1. Au1 Cl1 S2 [C2221, No. 20]: HSE06+D3 cell volume 403.8 Å³, number of formula units Z 4
2. Nb1 S3 Te1 V1 [P3m1, No. 156]: PBE+D3(BJ) cell volume V 115.7 Å³, number of atoms in the cell 6, volume per atom 19.29 Å³
3. Co4 Sc5 Zr1 [P4/mmm, No. 123]: DFT (r2SCAN) unit cell volume 172.0 Å³, number of atoms in the cell 10
4. KCdCl3 [Pm-3m]: vdW-DF-C09 unit cell volume (5 atoms) 138.2 Å³, volume per atom 27.64 Å³
5. Ge1 S1 Se1 [P3m1, No. 156]: PBEsol+D3(BJ) unit cell volume 58.39 Å³, number of formula units Z 1, volume per atom 19.46 Å³
6. Au2 In3 Sc2 [C2/m, No. 12]: DFT (r2SCAN) conventional cell volume 306.1 Å³, number of formula units Z 2
7. Re1 V3 [Fm-3m, No. 225]: DFT (r2SCAN) volume of the unit cell (Z = 4) 215.7 Å³
8. Ge3 Mn2 Sc3 [P63/mcm, No. 193]: DFT (r2SCAN) unit cell volume (Z = 2) 286.7 Å³
9. AgLiS [F-43m]: PBE+D3 volume of the unit cell 206.1 Å³, number of formula units Z 4
10. γ-selenium(IV) oxide: PET-MAD-S 1.6+D3(BJ) (machine-learned potential) unit-cell volume 337.1 Å³, number of formula units Z 8
11. gallium(II) selenide [C2/m, No. 12]: r2SCAN+D3(BJ) unit cell volume 593.0 Å³, number of atoms in the cell 24
12. Ag6 Ga3 Mg2 [P-1, No. 2]: DFT (r2SCAN) cell volume 194.0 Å³, number of formula units Z 1
13. Li1 Mg1 Pt1 Sb1 [F-43m, No. 216]: rMS-RPBEl unit cell volume 274.4 Å³, number of atoms in the cell 16
14. Bi2Sb2Te3 [R-3m]: rVV10 unit cell volume (hexagonal axes) 735.0 Å³, number of atoms in the cell 21
15. ordered CoSb1.5As1.5 [R-3, No. 148]: DFT (PBE) cell volume (hexagonal axes) 988.8 Å³, number of atoms in the cell 48
16. GeSiC [Cm]: DFT (r2SCAN) cell volume (12 atoms) 170.4 Å³